Computed values

| Formula | Space group | Method | ΔH_f [eV atom⁻¹] | measured |
|---|---|---|---|---|
| K2ZnTiSe4 | P21 | r2SCAN+rVV10 | -1.21 | - |
| BaZnSb2 | P21/m, no. 11 | r2SCAN+rVV10 | -0.76 | - |
| cesium hexafluorosilicate (Cs2SiF6) | Fm-3m, no. 225 | DFT-PBE | -3.16 | formation enthalpy = -2801 kJ/mol, or -3.226 eV/atom (298 K) |
| LiV4O4F | P21/m | r2SCAN+rVV10 | -2.42 | - |
| silver tetrafluoroaurate (AgAuF4) | C2/m, no. 12 | DFT-r2SCAN | -1.27 | - |
| Sc2Sb | P4/nmm, no. 129 | DFT-PBE | -0.79 | - |
| WRe | Pm-3m, no. 221 | PET-OMat-S (machine-learned potential) | 0.10 | - |
| Ag2ZnTeI2 | P3m1, no. 156 | r2SCAN+rVV10 | -0.33 | - |
| Re6BC2 | P63/mmc, no. 194 | DFT-r2SCAN | -0.14 | - |
| diindium pentatelluride (In2Te5) | I4/m, no. 87 | DFT (LDA) | -0.21 | In2Te5 (phase not stated): formation enthalpy = -175.3 kJ/mol (298.15 K) |
| GaAlP2 | P3m1 | DFT-PBEsol | -0.48 | - |
| rocksalt tin monosulfide | Fm-3m, no. 225 | WC | -0.47 | SnS (orthorhombic, Pnma): formation enthalpy = -101 kJ/mol |